Stillinger-Weber (force field) gives orthorhombic ZnHg$_3$S$_4$ (zinc mercury sulfide) [Amm2] a lowest optical phonon at the zone centre (negative if imaginary) of 25.30 cm⁻¹.
r²SCAN+U predicts that FeGeO$_3$ clinopyroxene has a bulk modulus of 125 GPa. Experimentally, FeGeO3 (phase not stated) has a bulk modulus of 90 GPa.
HSE06+SOC gives hole-type charge carriers in sulvanite-type Cu$_3$VTe$_4$ a highest power factor over relaxation time (with a coefficient of at least 100 microvolt per K, 300 K) of 5.7 ×10¹⁰ W/(m K² s).
PET-OMat-S (machine-learned potential) gives tetragonal In$_4$AlP$_5$ (indium aluminum phosphide) [I-4m2] a lowest optical phonon at the zone centre (negative if imaginary) of 54.65 cm⁻¹, a mean lattice thermal conductivity at 300 K of 30.18 W/(m K), a lattice thermal conductivity across the c axis at 300 K of 34.76 W/(m K) and a mean lattice thermal conductivity at 300 K with a single isotope of each element of 30.28 W/(m K).
PBEsol predicts that orthorhombic IrGe$_2$ (iridium germanide) [Pnnm] has a lowest optical phonon at the zone centre (negative if imaginary) of 56.21 cm⁻¹, an electron-phonon coupling constant λ of 0.579 and an electrons' mean free path at 300 K of 4.814 nm.
r²SCAN+rVV10 predicts that the Mössbauer hyperfine parameters of 151Eu in cubic Eu$_3$InO (europium indium oxide) [Pm-3m] has an isomer shift against EuF3 (Eu) of -7.2 mm/s, a quadrupole coupling (Eu) of -21.68 mm/s, a field gradient Vzz (Eu) of -17.2 ×10²¹ V/m² and a field gradient's asymmetry (Eu) of 0.00.
r²SCAN shifted to the HSE06 gap gives LaWN3 [R3m] a refractive index at 589 nm (across c) of 3.75 and a refractive index at 589 nm (along c) of 3.29.
r²SCAN+rVV10 gives a-Ge$_{12}$Te$_{24}$Se$_{64}$ (remark: a learned potential made the glass) a density of 4.687 g/cm³, a Young's modulus of 15.720 GPa, a mean coordination of 2.287, a mean bond length of 2.473 Å and a formation energy of -0.008 eV/atom.
r2SCAN gives orthorhombic intermetallic Ru$_3$Ir$_5$ [Pmm2] a nearest neighbours (Ru–Ru) of 2.65 Å, a nearest neighbours (Ru–Ir) of 2.67 Å and a nearest neighbours (Ir–Ir) of 2.68 Å.
r²SCAN and HSE06 gives monoclinic Ag$_2$Cu$_2$TeO$_6$ [C2/m] a static dielectric constant of 9.3.
r2SCAN predicts that hexagonal intermetallic Zr$_5$GaSn$_3$ [P6$_3$/mcm] has a states at the Fermi level of 0.62 per eV per atom.
r2SCAN gives tetragonal intermetallic Ca$_2$CoSn$_8$ [P4/mmm] a quadrupole coupling size (Co) of 1.78 MHz and a highest NQR line (Co) of 0.381 MHz.
r2SCAN gives CaEu2Ag3Pb3 [P-6m2] an electrons per atom (filled shells, Eu 5d) of 1.6, a band centre from the Fermi level (filled shells, Eu 5d) of -2.60 eV, an electrons per atom (filled shells, Eu 4f) of 6.9, a band centre from the Fermi level (filled shells, Eu 4f) of -0.25 eV, an electrons per atom (filled shells, Ag 4d) of 9.8 and a band centre from the Fermi level (filled shells, Ag 4d) of -4.78 eV.
r2SCAN predicts that monoclinic NaHSeO$_4$ [P2$_1$/c] (at 300 K) has a median free path (heat carriers) of 9.8 nm, a median speed (heat carriers) of 2.0 km/s and a median lifetime (heat carriers) of 4.1 ps.
r2SCAN predicts that Hf3Zr3FeGa2 [P-62m] has an electrons per atom (filled shells, Hf 5d) of 3.0, a band centre from the Fermi level (filled shells, Hf 5d) of -1.64 eV, an electrons per atom (filled shells, Zr 4d) of 3.0, a band centre from the Fermi level (filled shells, Zr 4d) of -1.43 eV, an electrons per atom (filled shells, Fe 3d) of 6.9 and a band centre from the Fermi level (filled shells, Fe 3d) of -2.02 eV.
LDA gives CdFe2O4 [Imma] a magnetic moment of 0.01 μB/atom.
r²SCAN+U gives triclinic MgCrP$_2$O$_7$ [P-1] an elastic constant (C45) of 0.6 GPa, an elastic constant (C46) of -0.8 GPa and an elastic constant (C56) of 2.0 GPa.
PBEsol gives Ni2In-type MnCoGe (+0.8% biaxial strain in the (10-10) plane) (remark: without LO-TO splitting) a highest zone-center phonon of 301 cm-1.
r2SCAN predicts that the (111) surface of cubic intermetallic MgPd$_2$Cu [Fm-3m] (terminated by Pd over Cu) has a work function of 4.70 eV.
DD-r²SCANH predicts that monoclinic Mg$_3$Cd$_4$S$_6$Se [Cm] has a computed widest gap near the Fermi level of 3.151 eV and a computed gap between filled and empty levels of 3.151 eV.
r²SCAN+SOC predicts that monoclinic Rb$_2$ThAu$_2$Te$_4$ (rubidium thorium gold telluride) [C2/m] has a volume of 36.5 Å³/atom.
r²SCAN+rVV10 gives rock salt-structured TaN(001) with an Al$_3$Sc(111) overlayer (remark: this method failed its lab check) a contact angle of 62 degrees.
r2SCAN predicts that orthorhombic intermetallic AgZn [Cmcm] has a unscreened plasma energy of free electrons of 8.72 eV, a least unscreened plasma energy over polarisations of 7.84 eV, a lowest plasmon of 9.41 eV, a plasmonic quality −ε1/ε2 at 633 nm of 1.2, a sunlight absorbed by an opaque piece of 22 % and a daylight through a 10 nm film of 32 %.
r²SCAN shifted to the HSE06 gap gives monoclinic LiYSiO$_4$ [P2$_1$/c] a refractive index at long wavelengths of 1.70, an electronic permittivity of 2.89, a refractive index at 589 nm of 1.72, a birefringence at long wavelengths of 0.025, a birefringence at 589 nm of 0.027 and a Abbe number of 64.